Simulation summary

Q: What does PBEsol give for Li4Mg3ZnAs4 (P-43m)?
A: The orientationally averaged effective hole mass (harmonic average) is 0.229 m_0, the isotropic shear modulus μ (Hill approximation) is 38.39 GPa, the aggregate Young's modulus Y (VRH) is 92.18 GPa, the max. Γ phonon freq. (computed cell) is 402.5 cm-1, the ΔE$_{mix}$ vs. F-43m LiZnAs and F-43m LiMgAs is 12.14 meV/atom and the polycrystalline Poisson's ratio ν (Hill average) is 0.201.

Task: estimate the LDA result for GeBi2Te4 (R-3m) (+1% biaxial strain in the (0001) plane).
Answer: orientationally averaged effective hole mass (harmonic average) 0.048 m_0, ΔE vs. the undeformed cell 1.534 meV/atom and mean in-plane normal stress in the tension-positive convention 0.771 GPa

Task: estimate the r²SCAN result for InAsAlN$_{3}$ (P2$_{1}$).
Answer: orientationally averaged effective hole mass (harmonic average) 1.652 m_0

Q: What does r²SCAN give for GeSi$_{7}$ (P-4m2) (biaxially strained by -3% in the (001) plane)?
A: The orientationally averaged effective hole mass (harmonic average) is 0.202 m_0, the ΔE vs. the undeformed cell is 22.07 meV/atom and the mean in-plane normal stress in the tension-positive convention is -5.974 GPa.

Task: estimate the PBE result for LiF (remark: doubtful).
Answer: orientationally averaged effective hole mass (harmonic average) 2.376 m_0

Task: estimate the LDA result for rock-salt SrO (remark: doubtful).
Answer: orientationally averaged effective hole mass (harmonic average) 0.805 m_0

Task: estimate the r2SCAN+D4 result for K$_{4}$ICl$_{3}$ (Pm-3m).
Answer: orientationally averaged effective hole mass (harmonic average) 1.347 m_0, isotropic shear modulus μ (Hill approximation) 9.14 GPa, aggregate Young's modulus Y (VRH) 23.27 GPa, ΔE$_{mix}$ vs. Fm-3m KCl and Fm-3m KI 49.59 meV/atom, polycrystalline Poisson's ratio ν (Hill average) 0.273 and longitudinal wave speed c$_{L}$ in a polycrystal 3.544 km s⁻¹

Q: What does r²SCAN give for MgPb4S3Se2 (Cm) (+1.5% shear strain between [001] and [010])?
A: The orientationally averaged effective hole mass (harmonic average) is 0.232 m_0, the ΔE vs. the undeformed cell is 0.701 meV/atom and the τ is 0.572 GPa.

Q: What does LDA give for AlBNP (P3m1) (under uniaxial strain of +0.5% in the [11-20] direction)?
A: The orientationally averaged effective hole mass (harmonic average) is 0.406 m_0, the ΔE vs. the undeformed cell is 0.309 meV/atom and the σ (uniaxial, tension positive) is 1.745 GPa.

Task: estimate the PW91 result for KTlTeCl$_{6}$ (R-3m) ((2,2) superlattice).
Answer: orientationally averaged effective hole mass (harmonic average) 1.971 m_0

Q: What does LDA (VWN) give for Mg3ZnO4 (Pm-3m) (-2% biaxial strain in the (001) plane) (remark: doubtful)?
A: The orientationally averaged effective hole mass (harmonic average) is 0.876 m_0.

Q: What does PBE give for MgZnF$_{4}$ (I4$_{1}$md) (remark: doubtful)?
A: The orientationally averaged effective hole mass (harmonic average) is 2.994 m_0.